Computed values

Q: What does vdW-DF-cx give for hexagonal NbPBr (P-6m2, No. 187)?
A: The unit-cell volume (Z = 2) is 118.1 Å³.